When BiPd2Th2 (space group P4/mbm, No. 127) is calculated with r2SCAN, the shear modulus of elasticity is 28 GPa and the Young's modulus of elasticity is 78 GPa.
We ran r2SCAN+rVV10 on BaBiIn3 (space group I4mm, No. 107) (remark: elastically unstable) and found that its C11 is 36.7 GPa, its C12 is 42.1 GPa, its C13 is 32.0 GPa, its C33 is 52.8 GPa, its C44 is -2.0 GPa and its C66 is 10.9 GPa.
We ran LDA on ordered TiGa0.2Al0.8 (space group P4/mmm, No. 123) and found that its formation energy from the elements is -0.45 eV per atom.
When HfInLiPt (space group F-43m, No. 216) is calculated with GW (G0W0 from HSE06), the theoretical minimum direct energy gap is 2.385 eV.
We ran optPBE-vdW on a (0001)-oriented CoMgO3 surface (space group R-3, No. 148) (13.5 Å thick) (remark: doubtful: it includes the strain energy of another functional's geometry) and found that its specific surface energy is 1.18 J/m².
When Re3Nb on top of amorphous HfSiO4 is calculated with r2SCAN with HSE06 band edges (remark: a learned potential made the glass; doubtful), the hole injection barrier is 4.796 eV.
When RhRuZr4 (space group P4/mmm, No. 123) is calculated with r2SCAN, the C11 is 255 GPa, the C12 is 95.4 GPa, the C13 is 96.7 GPa, the C33 is 201 GPa, the C44 is 62.0 GPa and the C66 is 51.2 GPa.
We ran r2SCAN on C3H5NO2SZn (space group P212121, No. 19) and found that its refractive index n_a (E ∥ a) is 1.785, its n_b is 1.765 and its refractive index for light polarized along the c axis is 1.809.
We ran DD-RSH-CAM on the point defect Li(Mg) in magnesium metaphosphate (space group C2/c, No. 15) (on the 4c site with fractional coordinates (0.25, 0.25, 0)) (remark: further charges may be stable) and found that its (0/-) thermodynamic transition level above the valence band edge is 3.15 eV and its (0/-) thermodynamic transition level below the conduction band edge is 7.54 eV.
When CoMnO4 (space group P-1) is calculated with r2SCAN+U, the convex hull distance ΔE_hull is 96 meV atom⁻¹ and the D_calc is 5.52 g/cm³.
We ran r2SCAN+U on B2FeLi2MnO6 (space group Cc, No. 9) and found that its main component V_zz of the EFG tensor at Mn is 2.46 ×10²¹ V/m², its EFG asymmetry (Mn) is 0.41, its absolute value of eQV_zz/h at the manganese nucleus is 19.6 MHz, its highest-frequency Mn NQR line is 5.70 MHz, its main component V_zz of the EFG tensor at Fe is 16.5 ×10²¹ V/m² and its EFG asymmetry (Fe) is 0.19.
We ran r2SCAN on Pd5In3 on Si(001) and found that its energy per unit interface area is 0.48 J/m².
When Br10Ra4Sr (space group I4/m, No. 87) is calculated with r2SCAN+rVV10, the main component V_zz of the EFG tensor at Ra is 1.88 ×10²¹ V/m², the EFG asymmetry (Ra) is 0.79, the main component V_zz of the EFG tensor at Sr is 0.017 ×10²¹ V/m², the EFG asymmetry (Sr) is 0.00, the absolute value of eQV_zz/h at the strontium nucleus is 0.125 MHz and the highest-frequency Sr NQR line is 0.021 MHz.
We ran r2SCAN on CoIr8Rh2 (space group C2/m, No. 12) and found that its Co 3d PDOS at E_F (states/eV/Co atom) is 1.07, its Rh 4d PDOS at E_F (states/eV/Rh atom) is 1.08 and its Ir 5d PDOS at E_F (states/eV/Ir atom) is 0.86.
We ran r2SCAN on Cd2S2SnTe (space group P3m1, No. 156) (lattice fixed to that of Cd2ZnS2Te) and found that its theoretical minimum direct energy gap is 0.963 eV.
We ran r2SCAN+rVV10 on MoRbS4Tl (space group Cmcm, No. 63) and found that its main component V_zz of the EFG tensor at Rb is -0.72 ×10²¹ V/m², its EFG asymmetry (Rb) is 0.70, its absolute value of eQV_zz/h at the rubidium nucleus is 2.31 MHz, its highest-frequency Rb NQR line is 1.25 MHz, its main component V_zz of the EFG tensor at Tl is -8.62 ×10²¹ V/m² and its EFG asymmetry (Tl) is 0.35.
We ran HSE06 on AgAuSe (space group P21, No. 4) and found that its theoretical direct band gap is 0.50 eV and its theoretical E_g^SOC is 0.00 eV.
We ran r2SCAN on non-crystalline Hf0.73Zr0.27O1.02N0.65 (remark: a learned potential made the glass) and found that its DC dielectric constant is 25.9.
We ran r2SCAN on Ca2IrZn2 (space group Immm, No. 71) and found that its density of electronic states at ε_F is 0.43 per eV per atom.
When CaIrSi3 (space group I4mm, No. 107) is calculated with r2SCAN, the ħω_p is 4.5 eV, the rms Fermi velocity √⟨v_F²⟩ is 0.60 ×10⁶ m/s, the ω_log is 20 meV, the λ-weighted rms phonon frequency √⟨ω²⟩ is 26 meV, the EPC constant λ × second moment of the phonon energy ⟨ω²⟩ is 410 meV² and the phonon energy at which the cumulative electron-phonon coupling λ(ω) reaches half its total is 20 meV.
When ordered Sc3Zr0.5Ti0.5O (space group Cm, No. 8) (lattice fixed to that of Sc6HfZrO2) is calculated with PBEsol+DMFT, the maximum PM-phase persistent d-shell moment is 0.541 μ_B, the max. instantaneous d moment is 1.769 μ_B and the mass enhancement factor is 1.115.
We ran PBEsol on GeLi2S2Se2Sr (space group Fmm2, No. 42) and found that its v_t (polycrystal) is 2.388 km s⁻¹ and its Debye temperature from elastic constants is 283.1 K.
When 4H-aluminium nitride is calculated with r2SCAN, the in-plane (ab) electron effective mass is 0.46 m0 and the electron m* (∥ c) is 0.45 m0.
When VW3Mo4 (space group Pmmm) is calculated with r2SCAN, the imaginary dielectric function ε_2 (interband only) at 3 eV is 23 and the imaginary dielectric function ε_2 (interband only) at 5 eV is 23.